Computed values

Formula & Space group & Case & Method & Remark & Result \\
\hline
Y2PtAg & Amm2 & - & r²SCAN & - & E_hull 24 meV per atom; E_coh 5.02 eV per atom; DOS at EF 0.56 per eV per atom; unrenormalized Sommerfeld coefficient γ0 5.28 mJ/(mol K²); volumetric mass density 8.59 g/cm3; formation energy per atom including spin-orbit coupling -0.815 eV per atom \\
SrPd4Zn8 & I4/mmm & - & r²SCAN & - & E_hull 52 meV per atom; E_coh 2.73 eV per atom; DOS at EF 0.39 per eV per atom; unrenormalized Sommerfeld coefficient γ0 12.1 mJ/(mol K²); volumetric mass density 8.17 g/cm3 \\
Hf3Ti3CuTe2 & P-62m & - & PBEsol+DMFT & - & electronic specific heat coefficient 14.049 mJ/(mol K²) \\
YRuCuGe2 & I-4m2 & - & r²SCAN & - & E_hull 95 meV per atom; E_coh 4.95 eV per atom; DOS at EF 0.50 per eV per atom; unrenormalized Sommerfeld coefficient γ0 5.85 mJ/(mol K²); volumetric mass density 7.73 g/cm3 \\
BaMo(BO3)2 & P-1 & - & r2SCAN+U & - & heat capacity Cv at 50 K 35 J/(mol K); heat capacity Cv at 100 K 76 J/(mol K); heat capacity Cv at 200 K 129 J/(mol K); heat capacity Cv at 298 K 162 J/(mol K); heat capacity Cv at 600 K 213 J/(mol K); heat capacity Cv at 1000 K 234 J/(mol K) \\
Hf4MoN4 & I4/m & - & PBEsol+DMFT & - & electronic specific heat coefficient 5.139 mJ/(mol K²) \\
W3BC & Cmcm & - & r²SCAN & - & E_hull 83 meV per atom; E_coh 7.69 eV per atom; DOS at EF 0.37 per eV per atom; unrenormalized Sommerfeld coefficient γ0 4.40 mJ/(mol K²); volumetric mass density 16.39 g/cm3; formation energy per atom including spin-orbit coupling -0.123 eV per atom \\
CrAu8Ga2 & C2/m & - & r²SCAN & - & E_hull 48 meV per atom; E_coh 3.40 eV per atom; DOS at EF 0.28 per eV per atom; unrenormalized Sommerfeld coefficient γ0 7.4 mJ/(mol K²); volumetric mass density 15.37 g/cm3; formation energy per atom including spin-orbit coupling -0.080 eV per atom \\
NbS & P-6m2 & ε_biax = +2.25% in the (0001) plane, all other strains zero & PBEsol+DMFT & - & electronic specific heat coefficient 4.094 mJ/(mol K²) \\
ScPd6As & P4/mmm & - & r²SCAN & - & E_hull 113 meV per atom; E_coh 4.47 eV per atom; DOS at EF 0.30 per eV per atom; unrenormalized Sommerfeld coefficient γ0 5.60 mJ/(mol K²); volumetric mass density 10.23 g/cm3 \\
RuAl3 & P63/mmc & under biaxial strain of -2% in the (11-20) plane & PBEsol+DMFT & - & electronic specific heat coefficient 2.592 mJ/(mol K²) \\
V2CuAl & P21/m & - & r²SCAN & - & E_hull 80 meV per atom; E_coh 4.38 eV per atom; DOS at EF 0.54 per eV per atom; unrenormalized Sommerfeld coefficient γ0 5.08 mJ/(mol K²); volumetric mass density 6.06 g/cm3 \\
SrMg2ZnSi & I4mm & - & r²SCAN & - & E_hull 13 meV per atom; E_coh 2.59 eV per atom; DOS at EF 0.30 per eV per atom; unrenormalized Sommerfeld coefficient γ0 3.55 mJ/(mol K²); volumetric mass density 3.30 g/cm3 \\
ZrRhIrSn & F-43m & - & r²SCAN & - & E_hull 106 meV per atom; E_coh 6.08 eV per atom; DOS at EF 0.32 per eV per atom; unrenormalized Sommerfeld coefficient γ0 3.00 mJ/(mol K²); volumetric mass density 12.17 g/cm3; formation energy per atom including spin-orbit coupling -0.684 eV per atom \\
Au3F8 & P21/c & - & r2SCAN+rVV10 & - & heat capacity Cv at 50 K 70 J/(mol K); heat capacity Cv at 100 K 130 J/(mol K); heat capacity Cv at 200 K 198 J/(mol K); heat capacity Cv at 298 K 231 J/(mol K); heat capacity Cv at 600 K 262 J/(mol K); heat capacity Cv at 1000 K 270 J/(mol K) \\
Ti2B3 & Cmcm & - & r²SCAN & - & E_hull 1 meV per atom; E_coh 6.62 eV per atom; DOS at EF 0.27 per eV per atom; unrenormalized Sommerfeld coefficient γ0 3.25 mJ/(mol K²); volumetric mass density 4.56 g/cm3 \\
KSrGeNbO6 & F-43m & - & a learned potential, quasi-harmonic to first order, at constant pressure, without any electrons' part, on a structure that the potential relaxed and DFT didn't & - & constant-pressure heat capacity at 300 K from a machine-learning potential 196 J/(mol K) \\
NiCuAsO & P4/nmm & fixed PdCuAsO cell & PBEsol+DMFT & - & electronic specific heat coefficient 9.436 mJ/(mol K²) \\
NdAu2In4 & Pnma & - & r²SCAN & 4f levels left out & E_hull 12 meV per atom; DOS at EF 0.27 per eV per atom; unrenormalized Sommerfeld coefficient γ0 4.55 mJ/(mol K²); volumetric mass density 10.26 g/cm3; formation energy per atom including spin-orbit coupling -0.530 eV per atom \\
La2Pd6Ga & R-3m & - & r²SCAN & - & E_hull 0.0 meV per atom; E_coh 4.79 eV per atom; DOS at EF 0.35 per eV per atom; unrenormalized Sommerfeld coefficient γ0 7.38 mJ/(mol K²); volumetric mass density 9.53 g/cm3 \\
Pd2Pt3Cu3 & C2/m & - & r²SCAN & - & E_hull 34 meV per atom; E_coh 4.72 eV per atom; DOS at EF 0.82 per eV per atom; unrenormalized Sommerfeld coefficient γ0 15.52 mJ/(mol K²); volumetric mass density 14.71 g/cm3; formation energy per atom including spin-orbit coupling -0.105 eV per atom \\
ZrTiAgAu & P4mm & - & r²SCAN & - & E_hull 45 meV per atom; E_coh 4.47 eV per atom; DOS at EF 0.57 per eV per atom; unrenormalized Sommerfeld coefficient γ0 5.40 mJ/(mol K²); volumetric mass density 9.94 g/cm3; formation energy per atom including spin-orbit coupling -0.318 eV per atom \\
Ba2Mg3Au2 & C2/m & - & r²SCAN & - & E_hull 26 meV per atom; E_coh 2.79 eV per atom; DOS at EF 0.63 per eV per atom; unrenormalized Sommerfeld coefficient γ0 10.43 mJ/(mol K²); volumetric mass density 6.11 g/cm3; formation energy per atom including spin-orbit coupling -0.509 eV per atom \\
K2ZrIrO6 & Fm-3m & - & r²SCAN & - & E_hull 0.0 meV per atom; E_coh 5.22 eV per atom; DOS at EF 0.11 per eV per atom; unrenormalized Sommerfeld coefficient γ0 2.6 mJ/(mol K²); volumetric mass density 5.89 g/cm3; formation energy per atom including spin-orbit coupling -2.070 eV per atom \\